compound & symmetry & method & mean LO phonon frequency ω$_{LO}$ [meV] \\
\hline
MoTeO$_6$ & R$\bar{3}$ & r²SCAN & 79 \\
LaAgSe$_2$ & P2$_1$/c & r2SCAN+rVV10 and r2SCAN & 22 \\
CaYCuTe$_2$S & Cmcm & r²SCAN & 26 \\
SrSn$_3$S$_4$ & Pm & r2SCAN+rVV10 and r2SCAN & 28 \\
AuInS$_2$ & R$\bar{3}$m & r²SCAN & 26 \\
Y$_2$O$_2$Se & P6$_3$/mmc & r²SCAN & 54 \\
Ba2ScTaS6 & P21/c & r²SCAN & 36 \\
AgCNH$_2$S$_2$ & I$\bar{4}$2d & r²SCAN & 22 \\
KSnAs & P63mc & r2SCAN+rVV10 and r2SCAN & 21 \\
TmP$_5$ & P2$_1$/m & r²SCAN & 24 \\
NiO2 & R-3m & r2SCAN+U+rVV10 and r2SCAN+U & 85 \\
rock-salt SrPo & - & r2SCAN+rVV10 and r2SCAN & 18 \\
Ba$_2$ZnTeO$_6$ & Fm$\bar{3}$m & r²SCAN & 55 \\
Ga2Ti2O7 & P21/c & r²SCAN & 80 \\
Mg4Se3S & Pmn21 & r2SCAN+rVV10 and r2SCAN & 45 \\
AgInGeS4 & I-4 & r²SCAN & 32 \\